DFT results

When Sr2Pt5Zn5 (Pmmm) is calculated with r2SCAN, the ε2^inter(0.5 eV) is 79, the ε2^inter(0.75 eV) is 49, the ε2^inter(1 eV) is 36, the ε2^inter(1.25 eV) is 23, the ε2^inter(1.5 eV) is 18 and the ε2^inter(2 eV) is 13. We ran r2SCAN on Ni5InSe (P4/mmm) and found that its ε2^inter(3 eV) is 9.5 and its ε2^inter(5 eV) is 6.9. We ran r2SCAN on Y6AuP2Se3 (C2/m) and found that its ε2^inter(0.5 eV) is 44, its ε2^inter(0.75 eV) is 33, its ε2^inter(1 eV) is 22, its ε2^inter(1.25 eV) is 14, its ε2^inter(1.5 eV) is 8.1 and its ε2^inter(2 eV) is 4.9. When Nb2NiRh2 (C2/m) is calculated with r2SCAN, the ε2^inter(0.5 eV) is 105, the ε2^inter(0.75 eV) is 75, the ε2^inter(1 eV) is 51, the ε2^inter(1.25 eV) is 43, the ε2^inter(1.5 eV) is 40 and the ε2^inter(2 eV) is 31. When BaAu4Bi2 (I4/mmm) is calculated with r2SCAN+rVV10, the ε2^inter(0.5 eV) is 78, the ε2^inter(0.75 eV) is 46, the ε2^inter(1 eV) is 25, the ε2^inter(1.25 eV) is 18, the ε2^inter(1.5 eV) is 18 and the ε2^inter(2 eV) is 14. We ran r2SCAN on La2Pd2Ag (P4/mbm) and found that its ε2^inter(0.5 eV) is 57, its ε2^inter(0.75 eV) is 58, its ε2^inter(1 eV) is 37, its ε2^inter(1.25 eV) is 21, its ε2^inter(1.5 eV) is 17 and its ε2^inter(2 eV) is 13. When YSc2Ga2 (P4/mbm) is calculated with r2SCAN, the ε2^inter(3 eV) is 12 and the ε2^inter(5 eV) is 6.9. We ran r2SCAN on HfPtCu4 (F-43m) and found that its ε2^inter(0.5 eV) is 96, its ε2^inter(0.75 eV) is 65, its ε2^inter(1 eV) is 41, its ε2^inter(1.25 eV) is 14, its ε2^inter(1.5 eV) is 5.3 and its ε2^inter(2 eV) is 12. We ran r2SCAN on Ir2FeGa (I4/mmm) and found that its ε2^inter(3 eV) is 23 and its ε2^inter(5 eV) is 8.7. When La2Pt6Al (P-3m1) is calculated with r2SCAN, the ε2^inter(0.5 eV) is 29, the ε2^inter(0.75 eV) is 41, the ε2^inter(1 eV) is 26, the ε2^inter(1.25 eV) is 22, the ε2^inter(1.5 eV) is 23 and the ε2^inter(2 eV) is 26. We ran r2SCAN on HfZrPt2Cu2In2 (P-4m2) and found that its ε2^inter(3 eV) is 15 and its ε2^inter(5 eV) is 14. We ran r2SCAN on ScMg2HfPd4 (R-3m) and found that its ε2^inter(0.5 eV) is 80, its ε2^inter(0.75 eV) is 29, its ε2^inter(1 eV) is 9.9, its ε2^inter(1.25 eV) is 4.7, its ε2^inter(1.5 eV) is 3.1 and its ε2^inter(2 eV) is 5.5. We ran r2SCAN on Zr2Co3Cu (P63/mmc) and found that its ε2^inter(3 eV) is 16 and its ε2^inter(5 eV) is 8.6. We ran r2SCAN on Sc3Pd12Sn (P4/mmm) and found that its ε2^inter(0.5 eV) is 47, its ε2^inter(0.75 eV) is 33, its ε2^inter(1 eV) is 16, its ε2^inter(1.25 eV) is 19, its ε2^inter(1.5 eV) is 25 and its ε2^inter(2 eV) is 25. We ran r2SCAN on Sc2MgZn16 (R3m) and found that its ε2^inter(3 eV) is 24 and its ε2^inter(5 eV) is 4.6. When Rb2Pt2Cd (R-3m) is calculated with r2SCAN+rVV10, the ε2^inter(3 eV) is 3.1 and the ε2^inter(5 eV) is 2.6. We ran r2SCAN on Hf2Al3 (P4/m) and found that its ε2^inter(3 eV) is 16 and its ε2^inter(5 eV) is 11. When CaZnAl2 (Cmcm) is calculated with r2SCAN, the ε2^inter(0.5 eV) is 40, the ε2^inter(0.75 eV) is 33, the ε2^inter(1 eV) is 37, the ε2^inter(1.25 eV) is 31, the ε2^inter(1.5 eV) is 30 and the ε2^inter(2 eV) is 28. We ran r2SCAN on SrYMg4 (F-43m) and found that its ε2^inter(3 eV) is 11 and its ε2^inter(5 eV) is 2.6. When BaMgAu4Zn2 (R-3m) is calculated with r2SCAN, the ε2^inter(0.5 eV) is 65, the ε2^inter(0.75 eV) is 52, the ε2^inter(1 eV) is 53, the ε2^inter(1.25 eV) is 36, the ε2^inter(1.5 eV) is 28 and the ε2^inter(2 eV) is 11. We ran r2SCAN on LaSn (Cmcm) and found that its ε2^inter(3 eV) is 14 and its ε2^inter(5 eV) is 10. We ran r2SCAN on CaPd2P2 (I4/mmm) and found that its ε2^inter(0.5 eV) is 13, its ε2^inter(0.75 eV) is 6.9, its ε2^inter(1 eV) is 8.9, its ε2^inter(1.25 eV) is 12, its ε2^inter(1.5 eV) is 12 and its ε2^inter(2 eV) is 13. We ran r2SCAN on ThNiSi (I41md) and found that its ε2^inter(0.5 eV) is 56, its ε2^inter(0.75 eV) is 42, its ε2^inter(1 eV) is 41, its ε2^inter(1.25 eV) is 20, its ε2^inter(1.5 eV) is 16 and its ε2^inter(2 eV) is 21. We ran r2SCAN on NbFeNiAl (F-43m) and found that its ε2^inter(3 eV) is 28 and its ε2^inter(5 eV) is 9.4. We ran r2SCAN on MgPt6B3 (Cm) and found that its ε2^inter(3 eV) is 14 and its ε2^inter(5 eV) is 7.9. We ran r2SCAN on Li3Tl (Fm-3m) and found that its ε2^inter(0.5 eV) is 31, its ε2^inter(0.75 eV) is 31, its ε2^inter(1 eV) is 18, its ε2^inter(1.25 eV) is 6.9, its ε2^inter(1.5 eV) is 3.7 and its ε2^inter(2 eV) is 1.6. When Y4PtIn3 (P4/mmm) is calculated with r2SCAN, the ε2^inter(3 eV) is 11 and the ε2^inter(5 eV) is 7.9. When Fe2RuGe (Pmmm) is calculated with r2SCAN, the ε2^inter(3 eV) is 17 and the ε2^inter(5 eV) is 8.1. When Y2Pd4GaGe3 (P-4m2) is calculated with r2SCAN, the ε2^inter(0.5 eV) is 72, the ε2^inter(0.75 eV) is 39, the ε2^inter(1 eV) is 28, the ε2^inter(1.25 eV) is 20, the ε2^inter(1.5 eV) is 14 and the ε2^inter(2 eV) is 13. We ran r2SCAN on BaMg2In2 (P4/mmm) and found that its ε2^inter(0.5 eV) is 49, its ε2^inter(0.75 eV) is 39, its ε2^inter(1 eV) is 22, its ε2^inter(1.25 eV) is 24, its ε2^inter(1.5 eV) is 22 and its ε2^inter(2 eV) is 12. When Mg7Cu2Ga2 (C2/m) is calculated with r2SCAN, the ε2^inter(0.5 eV) is 133, the ε2^inter(0.75 eV) is 92, the ε2^inter(1 eV) is 75, the ε2^inter(1.25 eV) is 56, the ε2^inter(1.5 eV) is 38 and the ε2^inter(2 eV) is 21. We ran r2SCAN on ZrMnCo2Ir2Al2 (P-4m2) and found that its ε2^inter(3 eV) is 19 and its ε2^inter(5 eV) is 11.